Computed values

crystal, space group, system, method, result, experiment
BeCd3Te4, P-43m, -, r²SCAN+rVV10, G-modulus 18 GPa; elastic modulus (E) 47 GPa, -
PtSi, I4/mcm, -, r²SCAN, real relative permittivity (n² − k²) at 633 nm 9.3; Im(ε) at 633 nm 3.4, -
GaN/In0.25Al0.125Ga0.625N on GaN(10−10), -, -, HSE06 with spin–orbit coupling, CBO (In0.25Al0.125Ga0.625N − GaN) -0.482 eV; theoretical E_g(GaN) 3.22 eV; theoretical E_g(In0.25Al0.125Ga0.625N) 2.54 eV, -
CaAl2O4, P21/c, "Ca on Al's site, site 4e at 0.3 0.1 0.89", HSE, ε(2+/+) − E_v 0.03 eV; E_c − ε(2+/+) 6.23 eV; ε(+/-) − E_v 1.96 eV; E_c − ε(+/-) 4.30 eV, -
Gd3YO6, R-3, -, r²SCAN, dω/dP of the highest-frequency phonon 5.1 cm-1/GPa; Grüneisen constant of the highest-frequency vibration 1.20; minimum phonon Gruneisen parameter with a low-frequency cutoff of 50 cm-1 -0.8; bulk modulus (K) 142 GPa, -
rhombohedral NiMnLa2O6, R-3, -, HISS, total magnetic moment per atom 0.50 μ_B/atom, "NiMnLa2O6 (double perovskite, P21/c): saturation moment per atom = 0.496 μB (ceramic, low temperature)"
C6H5Cl2N, P21/c, -, r²SCAN+rVV10, principal component of the electric field gradient at the nitrogen site -8.60 ×10²¹ V/m²; EFG asymmetry parameter η at the N site 0.27; unsigned quadrupole coupling constant (QCC) of N 4.25 MHz; highest pure quadrupole resonance frequency of nitrogen 3.47 MHz, -
Pd4MgSb, C2/m, -, r²SCAN, ω_p 5.62 eV; root-mean-square Fermi velocity 6.71 ×10⁵ m/s; ρλ 11.2 ×10⁻¹⁶ Ω m²; minimum plasma frequency 4.80 eV; largest principal plasma frequency 6.45 eV; product of resistivity and electron mean free path along the most favourable axis 8.96 ×10⁻¹⁶ Ω m², -
MgLuCsSe3, Cmcm, -, r²SCAN+rVV10, theoretical minimum direct band gap 2.92 eV, -
stannite SnBeCu2S4, -, -, r²SCAN, "κ_L along the highest-κ direction at room temperature (r2SCAN, BTE) 7.31 W m⁻¹ K⁻¹; increase in κ_L from natural abundance to isotopically pure at room temperature in r2SCAN 1.25 %", -
InMgCs2Sb2, Ibam, -, r²SCAN+rVV10, "absorption cross section per particle volume (C_abs/V) for a small sphere immersed in water, 400 to 700 nm 12 μm²/μm³; absorption cross section per particle volume (C_abs/V) for a small sphere immersed in water, 700 to 1350 nm 3.4 μm²/μm³", -
AlPtY(101) surface, Pnma, "YPt-terminated, with Y beneath", r²SCAN, out-of-plane displacement of outer platinum atoms (positive away from the slab centre) -0.28 Å; out-of-plane displacement of outer yttrium atoms (positive away from the slab centre) -0.07 Å, -
MoTiAgO6, P1, -, HSE, electronic contribution to the dielectric constant 6.48; refraction index 2.55; linear birefringence 0.619; sub-bandgap reflectance 0.190; high-frequency polarizability α_∞ 16.8 Å³ per formula unit, -
Ba2SiO2S2, P21/m, -, evGW0@r²SCAN, theoretical direct band gap 5.221 eV, -
Ag2Au, Immm, -, PET-OMat-S (machine-learned potential), VRH shear modulus G 22.90 GPa; Young's modulus (Voigt–Reuss–Hill average) 63.90 GPa; Poisson's ratio ν_H in the Hill approximation 0.395; polycrystalline P-wave velocity 3.212 km s⁻¹; transverse acoustic velocity v_T in polycrystalline form 1.337 km s⁻¹; Debye temperature (elastic) 172.3 K, -
Mg4BaGe2, P42/mnm, -, r²SCAN, mean net atomic charge of Ba from Bader analysis 1.19 e; mean net atomic charge of Mg from Bader analysis 1.13 e; mean net atomic charge of Ge from Bader analysis -2.85 e, -
GaScO3, P63cm, -, r²SCAN, maximum TSM electromechanical coupling k² 0.5 %; largest effective e_31 of a substrate-clamped film 0.29 C/m²; energy harvesting figure of merit in the optimum orientation 0.7 GPa, -
ZnAu2Ag, Immm, -, r²SCAN, reflectance (λ = 450 nm) 58 %; reflectance (λ = 550 nm) 72 %; reflectance (λ = 633 nm) 82 %; reflectance (λ = 650 nm) 83 %, -
PtTeI2, P21/m, -, r²SCAN+rVV10, formation energy -0.26 eV per atom, -
Cu2CrS4, I-42m, -, r²SCAN+rVV10, frequency of the highest phonon mode 489 cm-1; highest long-wavelength LO phonon frequency ω_LO 487 cm-1; ⟨ω_ph⟩ 248 cm-1; Θ_D from the first moment of the phonon DOS 477 K; maximum phonon gap width Δω_max 90 cm-1; zero-point vibrational energy (ZPVE) 46.2 meV/atom, -
Al2Pb2Si2O9, Pbcn, -, HSE, theoretical minimum direct band gap 3.87 eV; theoretical band gap in the presence of spin-orbit coupling 3.69 eV; theoretical smallest same-k valence-to-conduction gap with SOC 3.69 eV, -
AlCmO3, R-3c, -, HSE, theoretical band-gap energy 6.07 eV, -
MnVSbO6, Pbcn, -, r²SCAN+U, N_v at room temperature 2.1e+20 cm⁻³; VB1–VB2 splitting in the spin channel of the VBM 0.00 eV; depth of the opposite-spin valence-band top below the VBM 1.69 eV, -
IrBa8O2, C2/m, -, r²SCAN+rVV10, DOS at the Fermi level 0.51 per eV per atom, -